yttrium oxytelluride (Y₂O₂Te) (space group #139), biaxially strained by +2% in the (110) plane by EV93 → hole conductivity effective mass (directional harmonic mean) 0.446 m0
GdCl3 (space group P63/m) by r2SCAN → Js 0.83 T; vs observed: saturation magnetisation = 0.844 T (Y(OH)3 type)
BaReO₄F (space group #12) by r2SCAN → calculated lowest direct bandgap 4.40 eV, calculated band gap including spin-orbit coupling 4.35 eV
Ag3In (space group I4/mmm) by r2SCAN → D(E) averaged from about 0.2 eV below to about 0.2 eV above EF 0.279 states/eV per atom, average Fermi velocity 13.41 10⁵ m/s
Fm-3m RbH(100) on Fd-3m Si(100) by r²SCAN+rVV10 → smallest cross-interface atomic separation 1.52 Å, interface dipole -1.72 eV
Sr2SbBr (space group I41/amd), (101) surface, 17.5 Å film by r2SCAN → E_vac − E_VBM 3.03 eV
Sr2Pt4Al3Si (space group P-4m2) by r2SCAN → optical dielectric constant (real part, 633 nm) -8.6, imaginary permittivity ε″ at 633 nm 15
barium scandium tantalum oxide (Ba₃Sc₂TaO₉) (space group #164) by r2SCAN → atomic volume 14.2 Å³/atom